{"formula": "hexagonal NaSm3GeS7", "sg": "No. 173", "xc": "r2SCAN", "mean phonon frequency (Na) [cm-1]": 234, "mean phonon frequency (Sm) [cm-1]": 102, "mean phonon frequency (Ge) [cm-1]": 214, "mean phonon frequency (S) [cm-1]": 239}
{"formula": "triclinic TcH3C2O2Cl2", "sg": "No. 2", "xc": "r2SCAN+rVV10", "mean phonon frequency (Tc) [cm-1]": 228, "mean phonon frequency (H) [cm-1]": 1620, "mean phonon frequency (C) [cm-1]": 855, "mean phonon frequency (O) [cm-1]": 548, "mean phonon frequency (Cl) [cm-1]": 183}
{"formula": "rhombohedral Rb2Ti(IO3)6", "sg": "No. 148", "xc": "r2SCAN", "mean phonon frequency (Rb) [cm-1]": 81, "mean phonon frequency (Ti) [cm-1]": 302, "mean phonon frequency (I) [cm-1]": 191, "mean phonon frequency (O) [cm-1]": 402}
{"formula": "trigonal Ba3Ag2Zn2P4", "sg": "No. 164", "xc": "r2SCAN+rVV10", "mean phonon frequency [cm-1]": 146, "Debye temperature of the mean phonon frequency [K]": 280, "widest phonon gap [cm-1]": 13, "zero point energy [meV/atom]": 27.1, "isochoric specific heat at 298 K [J/(g K)]": 0.295}
{"formula": "monoclinic Mn2TiTe6", "sg": "No. 12", "xc": "r2SCAN+rVV10", "mean phonon frequency (Mn) [cm-1]": 184, "mean phonon frequency (Ti) [cm-1]": 167, "mean phonon frequency (Te) [cm-1]": 95}
{"formula": "double perovskite Ca2InTaO6", "xc": "r2SCAN", "mean phonon frequency (Ca) [cm-1]": 211, "mean phonon frequency (In) [cm-1]": 183, "mean phonon frequency (Ta) [cm-1]": 180, "mean phonon frequency (O) [cm-1]": 417}
{"formula": "triclinic FeGe(BO3)2", "sg": "No. 2", "xc": "r2SCAN+U", "mean phonon frequency (Fe) [cm-1]": 198, "mean phonon frequency (Ge) [cm-1]": 281, "mean phonon frequency (B) [cm-1]": 904, "mean phonon frequency (O) [cm-1]": 550}
{"formula": "orthorhombic HgCrO4", "sg": "No. 63", "xc": "r2SCAN", "mean phonon frequency (Hg) [cm-1]": 81, "mean phonon frequency (Cr) [cm-1]": 433, "mean phonon frequency (O) [cm-1]": 409}
{"formula": "rhombohedral LaSb5O12", "sg": "No. 166", "xc": "r2SCAN", "mean phonon frequency (La) [cm-1]": 123, "mean phonon frequency (Sb) [cm-1]": 216, "mean phonon frequency (O) [cm-1]": 446}
{"formula": "ScAlSe3", "sg": "Pnma", "xc": "r2SCAN+rVV10", "mean phonon frequency (Sc) [cm-1]": 206, "mean phonon frequency (Al) [cm-1]": 313, "mean phonon frequency (Se) [cm-1]": 145}
{"formula": "Heusler ScPd2Sn", "sg": "No. 225", "xc": "r2SCAN", "mean phonon frequency (Sc) [cm-1]": 199, "mean phonon frequency (Pd) [cm-1]": 84, "mean phonon frequency (Sn) [cm-1]": 125}
{"formula": "rhombohedral LiHoSe2", "sg": "No. 166", "xc": "r2SCAN", "mean phonon frequency (Li) [cm-1]": 181, "mean phonon frequency (Ho) [cm-1]": 103, "mean phonon frequency (Se) [cm-1]": 137}